A 2D sheet of tin(IV) sulfide (two stacked monolayers, same orientation, sulfur above deeper-lying sulfur) was studied in PBE+D3(BJ), where its interlayer binding energy of the bilayer equals 0.306 J m-2.